First-principles data

PET-OMAD-S+D3(BJ) (machine-learned potential) predicts that tetragonal InSc4Y2N7 (space group I4mm) has a volume of the conventional unit cell of 336.8 Å³, a number of formula units Z of 2 and a volume per atom of 12.03 Å³.